First-principles data

theta-Fe4Al13 was studied in r2SCAN+D4, where its conventional cell volume equals 1432 Å³ and its number of formula units Z equals 6. Within SCAN+rVV10, tetragonal Zr4Si4Se3S in #107 is found to have a conventional cell volume of 438.8 Å³ and a number of formula units Z of 2. Within DFT-r2SCAN, tetragonal Cu2CoGa in #123 is found to have a cell volume V (4 atoms) of 48.08 Å³. Within DFT-r2SCAN, orthorhombic TiRuNi3Ga3 in #38 is found to have a volume of the conventional unit cell (Z = 2) of 203.2 Å³ and a volume per atom of 12.70 Å³.